Computed values

When thallium cadmium triiodide (space group #161) is calculated with r²SCAN+rVV10, the volume of the conventional unit cell (hexagonal axes, Z = 6) is 1161 Å³.